Calculated properties

formula & symmetry & case & method & result \\
\hline
Mg2CdO3 & #71 & wavelength: 193, thickness: 1200, diameter: 40, bias: 3, gap: HSE06, bands: semilocal & a photodiode's simulation (drift-diffusion, with HSE06's gap and AMSET on r2SCAN's bands) & photodiode 3 dB bandwidth 12.19 GHz; quantum efficiency at a wavelength of 193 nm 100 %; bandwidth-efficiency product (BEP) 12.19 GHz; J_sat 1916.0 A/cm² \\
wurtz-stannite AgCd2GaS4 & - & - & a photodiode's simulation (drift-diffusion, with HSE06's gap and AMSET on r2SCAN's bands) & photodiode 3 dB bandwidth 20.86 GHz; bandwidth-efficiency product (BEP) 18.78 GHz; J_sat 4820.0 A/cm²; quantum efficiency at a wavelength of 470 nm 90 % \\